We ran r2SCAN+rVV10 with HSE06 band edges on ferroelectric orthorhombic HfO<sub>2</sub>(100) deposited on monoclinic BiVO<sub>4</sub>(010), fit 2 and found that its ΔE<sub>v</sub> (HfO<sub>2</sub> relative to BiVO<sub>4</sub>) is -0.792 eV and its ΔE<sub>c</sub> (HfO<sub>2</sub> relative to BiVO<sub>4</sub>) is 2.11 eV. When lead sulfide in Pnma is calculated with r2SCAN+rVV10 and r2SCAN, the α<sub>h</sub> is 0.875, the binding energy of the hole polaron is 25 meV, the hole-polaron mass m<sub>pol</sub> is 0.42 m_e and the average LO phonon energy is 29 meV. When the Zn<sub>x</sub>Cd<sub>1−x</sub>Se (x = 0.375)/Zn<sub>0.375</sub>Cd<sub>0.3125</sub>Mg<sub>0.3125</sub>S<sub>0.375</sub>Se<sub>0.625</sub> interface on a (001) InP substrate is calculated with HSE06+SOC, the ΔE<sub>c</sub> (Zn<sub>0.375</sub>Cd<sub>0.3125</sub>Mg<sub>0.3125</sub>S<sub>0.375</sub>Se<sub>0.625</sub> relative to Zn<sub>0.375</sub>Cd<sub>0.625</sub>Se) is 0.453 eV, the ΔE<sub>v</sub> (Zn<sub>0.375</sub>Cd<sub>0.625</sub>Se relative to Zn<sub>0.375</sub>Cd<sub>0.3125</sub>Mg<sub>0.3125</sub>S<sub>0.375</sub>Se<sub>0.625</sub>) is 0.354 eV, the calculated E<sub>g</sub>(Zn<sub>0.375</sub>Cd<sub>0.625</sub>Se) is 1.62 eV and the calculated E<sub>g</sub>(Zn<sub>0.375</sub>Cd<sub>0.3125</sub>Mg<sub>0.3125</sub>S<sub>0.375</sub>Se<sub>0.625</sub>) is 2.43 eV. When Pb2Sn2MgCdSe6 in C2 is calculated with optB88-vdW (remark: doubtful: it includes the strain energy of another functional's geometry), the enthalpy of formation is -0.7 eV/atom.